Simulation summary

Crystal  Symmetry  Case  Functional  Remark  Result
triclinic C18H30Ag6N4O18S2  P-1, triclinic  -  r2SCAN+rVV10  -  elastic constant (C44) 8.0 GPa; elastic constant (C55) 5.6 GPa; elastic constant (C66) 4.9 GPa; elastic constant (C14) -2.1 GPa; elastic constant (C15) 5.9 GPa; elastic constant (C16) -1.6 GPa
cubic Sr2FeTaO6  Fm-3m, cubic  -  PBEsol+DMFT  not the ground state  largest lasting moment of a d shell in the paramagnet 4.680 μB; largest instantaneous moment of a d shell 4.709 μB
trigonal LiGeBiS3  P3m1, trigonal  -  MACE-MPA-0 (machine-learned potential)  -  lowest optical phonon at the zone centre (negative if imaginary) 59.31 cm⁻¹
tetragonal Sc4AsS3  I4/mmm, tetragonal  -  DFT (PBEsol)  -  formation energy -1.9 eV/atom
cubic Mg2Sn  -  hole transport  r2SCAN+SOC  The undoped crystal's own electrons and holes change the coefficient by 10 μV/K or more up to 10¹⁹ per cm³ at 300 K, up to 10²⁰ at 600 K and up to 10²⁰ at 900 K, and the second set's often at heavier doping and lower temperature too. Those values, of which some even have their sign reversed, hang on the gap, and on giving electrons and holes the same relaxation time. r2SCAN usually makes a gap too narrow. HSE06 gives these bands a gap of 0.03 eV  Seebeck coefficient at 600 K (doping 1e+18 per cm³) -42 μV/K; Seebeck coefficient at 600 K (doping 1e+19 per cm³) 2 μV/K; Seebeck coefficient at 600 K (doping 1e+20 per cm³) 142 μV/K; Seebeck coefficient at 600 K (doping 1e+21 per cm³) 62 μV/K
Ba6Au3Br2  C2/m  -  r2SCAN meta-GGA  -  mean Bader charge (Ba) 1.13 e; mean Bader charge (Au) -1.64 e; mean Bader charge (Br) -0.94 e
monoclinic CaTiF5  C2/c, monoclinic  -  r2SCAN+U  -  site moments (Ti) 0.70 μB
monoclinic Ho5Ir2  C2/c, monoclinic  -  r2SCAN meta-GGA  -  states at the Fermi level per eV per atom of its element (Ho 5d) 0.92; states at the Fermi level per eV per atom of its element (Ir 5d) 0.19
MgPdF6  R-3  -  r2SCAN meta-GGA  -  electronic permittivity 2.80; ionic permittivity 2.22; refractive index 1.67; birefringence 0.035; reflectance below the gap 0.064; electronic polarisability 8.60 Å³ per formula unit
hexagonal Sb2Te  P-3m1  dilute Ru solute  r2SCAN+rVV10  it replaces Sb  heat of solution at saturation 1.15 eV; change of volume -21.2 Å³ per solute atom
orthorhombic K2PdSe2  Immm, orthorhombic  -  r2SCAN+rVV10  -  shear modulus 17.6 GPa; Young's modulus 45.1 GPa; Poisson ratio 0.28; density 4.30 g/cm³; hydrostatic bulk modulus 33.1 GPa; universal anisotropy index 1.3
monoclinic Y6P2TeSe3  C2/m, monoclinic  -  r2SCAN meta-GGA  -  mean Bader charge (Y) 1.74 e; mean Bader charge (P) -2.15 e; mean Bader charge (Te) -1.46 e; mean Bader charge (Se) -1.56 e